First-principles data

| Compound | Space group | Case | Theory | Remark | Result |
|---|---|---|---|---|---|
| Ni₂Zr₃B₂N₃ | I4/mmm, No. 139 | - | r2SCAN | - | 2p-projected electron count per N site in the occupied bands 4.1; N 2p-band center vs. E_F (occupied states) -5.58 eV |
| NaY(PO₄)F | C2/m, No. 12 | substitutional Cr on the Y site (Cr_{Y}) | r2SCAN with HSE06 band edges | further charges may be stable | (+1/0) charge transition level above the VBM 1.15 eV; (+1/0) charge transition level below the CBM 6.37 eV; (0/-1) charge transition level above the VBM 3.97 eV; (0/-1) charge transition level below the CBM 3.55 eV; (-1/-2) charge transition level above the VBM 6.78 eV; (-1/-2) charge transition level below the CBM 0.74 eV |
| paraelectric SbSI | - | - | r2SCAN+rVV10 | - | F_vib(50 K) 24 meV/atom; F_vib(100 K) 16 meV/atom; F_vib(200 K) -11 meV/atom; F_vib(298 K) -50 meV/atom; F_vib(600 K) -211 meV/atom; F_vib(1000 K) -486 meV/atom |
| Eu₄Re₆O₁₉ | I23, No. 197 | - | r2SCAN | - | μ_0M 0.81 T; spin polarisation P(E_F) 77 % |
| orthorhombic SiSe₂(010)/orthorhombic PbZrO₃(001) heterostructure | - | - | r2SCAN+rVV10 with HSE06 band edges | - | VBO (SiSe₂ − PbZrO₃) -1.05 eV; CBO (SiSe₂ − PbZrO₃) -1.93 eV |
| CaIrZnGa | Cmc2₁, No. 36 | - | r2SCAN | metallic, and in good metals electrons carry most of the heat | ratio of bulk modulus to shear modulus 2.15; longitudinal sound velocity v_L 3.49 km s⁻¹; transverse wave speed c_T 1.87 km s⁻¹; Debye sound velocity v_D 2.09 km s⁻¹; Debye temperature (Θ_D) 233 K; lower limit of lattice thermal conductivity 0.56 W/(m·K) |
| Ba₂LaPd₉ | R3̄m, No. 166 | - | r2SCAN | metallic, and in good metals electrons carry most of the heat | ratio of bulk modulus to shear modulus 3.23; longitudinal sound velocity v_L 3.90 km s⁻¹; transverse wave speed c_T 1.83 km s⁻¹; Debye sound velocity v_D 2.06 km s⁻¹; Debye temperature (Θ_D) 226 K; lower limit of lattice thermal conductivity 0.57 W/(m·K) |
| C₁₅H₁₄ClN | Cc, No. 9 | - | r2SCAN+SOC | - | r2SCAN+SOC band gap 2.65 eV |